Computed values

Crystal; Space group; System; Method; Remark; Result
In5SnSb3Te; #1; n-type carriers; HSE06 + spin-orbit coupling; -; "Seebeck coefficient at 300 K (doping 1e+18 per cm³) -68 μV/K; Seebeck coefficient at 300 K (doping 1e+19 per cm³) -29 μV/K"
ordered Mg2Ge0.5Si0.5; #123; n-type carriers; r2SCAN + spin-orbit coupling; The undoped crystal's own electrons and holes change the coefficient by 10 μV/K or more up to 10¹⁹ per cm³ at 600 K and up to 10¹⁹ at 900 K, and the second set's often at heavier doping and lower temperature too. Those values hang on the gap, and on giving electrons and holes the same relaxation time. r2SCAN usually makes a gap too narrow. HSE06 gives these bands a gap of 0.39 eV; "Seebeck coefficient at 300 K (doping 1e+18 per cm³) -329 μV/K; Seebeck coefficient at 300 K (doping 1e+19 per cm³) -160 μV/K; Seebeck coefficient at 300 K (doping 1e+20 per cm³) -70 μV/K"
CaGaN; #129; hole-type charge carriers; HSE06 + spin-orbit coupling; -; "Seebeck coefficient at 300 K (doping 1e+18 per cm³) -3 μV/K; Seebeck coefficient at 300 K (doping 1e+19 per cm³) -3 μV/K; Seebeck coefficient at 300 K (doping 1e+20 per cm³) -4 μV/K; Seebeck coefficient at 300 K (doping 1e+21 per cm³) -4 μV/K"
CaGaSbO5; #15; hole-type charge carriers; HSE06 + spin-orbit coupling; -; "Seebeck coefficient at 300 K (doping 1e+18 per cm³) 678 μV/K; Seebeck coefficient at 300 K (doping 1e+19 per cm³) 480 μV/K; Seebeck coefficient at 300 K (doping 1e+20 per cm³) 287 μV/K; Seebeck coefficient at 300 K (doping 1e+21 per cm³) 124 μV/K"